Calculated properties

When VTaHf2S4Se4 in C2/m is calculated with r²SCAN+rVV10, the conventional cell volume (24 atoms) is 536.3 Å³ and the volume per atom is 22.35 Å³.
When Li4O3 in C2/m is calculated with r²SCAN, the volume of the unit cell is 116.9 Å³, the number of formula units Z is 2 and the volume per atom is 8.350 Å³.
When MoWSiGe3 in Cm is calculated with LDA, the volume of the unit cell (12 atoms) is 172.2 Å³.
We ran r²SCAN on MnCoCa3O6 in R-3c and found that its volume of the unit cell (hexagonal axes, 66 atoms) is 755.0 Å³ and its volume per atom is 11.44 Å³.